Calculated properties

Crystal & Space group & Theory & Result \\
\hline
BaCoN & Pnma & r2SCAN meta-GGA & me* (DOS) 0.39 m₀; effective conduction band density of states (300 K) 6e+18 per cm³; energy offset of the next same-spin conduction band 0.29 eV; mh* 11 m₀; mdh* 9.8 m₀; effective DOS Nv (T = 300 K) 7.7e+20 per cm³ \\
cubic Ca3O4Sr & Pm-3m & r2SCAN meta-GGA & me* (DOS) 1.3 m₀; effective conduction band density of states (300 K) 3.8e+19 per cm³; energy separation between the two lowest conduction bands 0.00 eV; mh* 1.3 m₀; mdh* 4.5 m₀; effective DOS Nv (T = 300 K) 2.4e+20 per cm³ \\
C2H6TeSBr4 & P-1 & r2SCAN+rVV10 & me* (DOS) 0.99 m₀; effective conduction band density of states (300 K) 2.5e+19 per cm³; energy separation between the two lowest conduction bands 0.08 eV; mh* 2.1 m₀; mdh* 3.7 m₀; effective DOS Nv (T = 300 K) 1.8e+20 per cm³ \\
orthorhombic LiNp2RbSe4 & Cmcm & r2SCAN+rVV10 & me* (DOS) 0.68 m₀; effective conduction band density of states (300 K) 1.4e+19 per cm³; energy offset of the next same-spin conduction band 0.61 eV; mh* 0.33 m₀; mdh* 2.0 m₀; effective DOS Nv (T = 300 K) 7e+19 per cm³ \\